First-principles data

We ran HSE06 on Mn$_{2}$InTaO$_{6}$ (R3, rhombohedral) and found that its computed band gap is 3.71 eV.
When cubic PaAs (100) on top of orthorhombic BaTiO$_{3}$ (100) is calculated with r2SCAN+rVV10, the shortest interatomic distance across the interface is 2.58 Å and the interface dipole barrier is -0.973 eV.